First-principles data

compound & space group & functional & result \\
\hline
gold titanium fluoride AuTiF6 & P-1 & r²SCAN+U+rVV10 & elastic constant (C24) -5.4 GPa; elastic constant (C25) 11.9 GPa; elastic constant (C26) -0.2 GPa; elastic constant (C34) 10.4 GPa; elastic constant (C35) -9.3 GPa; elastic constant (C36) -3.3 GPa \\
CrAsS & Pca2_1 & r²SCAN & elastic constant (C11) 210 GPa; elastic constant (C12) 42.8 GPa; elastic constant (C13) 45.1 GPa; elastic constant (C22) 214 GPa; elastic constant (C23) 43.5 GPa; elastic constant (C33) 209 GPa \\
Y2Co2SnGeC & Cm & r²SCAN & elastic constant (C11) 192 GPa; elastic constant (C12) 52.2 GPa; elastic constant (C13) 57.3 GPa; elastic constant (C22) 189 GPa; elastic constant (C23) 96.9 GPa; elastic constant (C33) 160 GPa \\
lanthanum palladium gold silicide La2Pd3AuSi4 & P-4m2 & r²SCAN & elastic constant (C11) 212 GPa; elastic constant (C12) 64.1 GPa; elastic constant (C13) 100 GPa; elastic constant (C33) 197 GPa; elastic constant (C44) 71.9 GPa; elastic constant (C66) 37.8 GPa \\